First-principles data

Compound & Space group & System & Theory & Remark & Enthalpy of formation [eV per atom] & measured \\
\hline
B2 LiTl & - & - & r2SCAN meta-GGA & - & -0.25 & formation enthalpy = -53.6 kJ/mol (β-brass type, 298 K) \\
Na$_{2}$Se$_{2}$O$_{7}$ & Fdd2, no. 43 & - & HSE06 hybrid DFT & - & -1.06 & Na2Se2O7 (phase not stated): formation enthalpy = -1327.1 kJ/mol (single crystal, 298.15 K, from reaction with lead nitrate solution, solution calorimetry) \\
C12H8N2O9P2VZn2 & P-1 & - & r²SCAN+rVV10 & - & -0.90 & - \\
VF$_{4}$ (vanadium tetrafluoride) & P2$_{1}$/c, no. 14 & - & r²SCAN+rVV10 & - & -3.13 & formation enthalpy = -1404 kJ/mol (298 K) \\
U$_{4}$Pd$_{11}$Ga$_{20}$ & C2/m, no. 12 & - & r2SCAN meta-GGA & - & -0.57 & - \\
In$_{2}$ScAsS$_{3}$ & Cm, no. 8 & - & DFT-LDA & - & -0.78 & - \\
MgHfZr$_{6}$ & P4/mmm, no. 123 & - & r2SCAN meta-GGA & - & 0.05 & - \\
Tl2CdGeS4 & I-42m & - & DFT (PBEsol) & - & -0.45 & - \\
BPON$_{2}$ & Cc, no. 9 & - & r2SCAN meta-GGA & - & -1.32 & - \\
double perovskite NaBa$_{2}$IO$_{6}$ & - & - & r²SCAN+rVV10 & - & -2.11 & - \\
Ba$_{8}$PtHf$_{7}$O$_{24}$ & C2/m, no. 12 & nonmagnetic calculation & r²SCAN+rVV10 & - & -3.46 & - \\
Y$_{11}$Sb$_{5}$O$_{28}$ & Pm, no. 6 & - & r2SCAN meta-GGA & - & -3.09 & - \\
Sc$_{8}$AgTe$_{3}$ & Pm, no. 6 & - & r2SCAN meta-GGA & - & -0.74 & - \\
Al11O15N & P1 & - & HSE06 hybrid DFT & - & -2.98 & - \\
BaCaTe$_{4}$ & P4/nbm, no. 125 & - & r²SCAN+rVV10 & - & -1.33 & - \\
Mo$_{2}$Cu$_{3}$ & P4/nmm, no. 129 & - & HSE06 hybrid DFT & doubtful: it includes the strain energy of another functional's geometry & 0.28 & - \\
YNiSb & P63/mmc & - & r2SCAN meta-GGA & - & -0.90 & - \\
RbLiSe & P4/nmm & - & r²SCAN+rVV10 & - & -1.39 & - \\
PuO2(NO3) & Imm2 & - & r²SCAN+rVV10 & - & -1.68 & - \\
Ra$_{3}$Os$_{2}$O$_{9}$ & R$\bar{3}$m, no. 166 & - & r2SCAN meta-GGA & - & -2.05 & - \\
Ag$_{2}$FeF$_{6}$ & C2/m, no. 12 & - & r²SCAN+U & - & -1.85 & - \\
Li2Au5Cd & I4/mmm & - & r2SCAN meta-GGA & - & -0.37 & - \\
C$_{22}$H$_{32}$Na$_{2}$O$_{16}$ & P$\bar{1}$, no. 2 & - & r²SCAN+rVV10 & - & -0.65 & - \\
DyZnGa & P$\bar{6}$m2, no. 187 & - & r2SCAN meta-GGA & - & -0.67 & - \\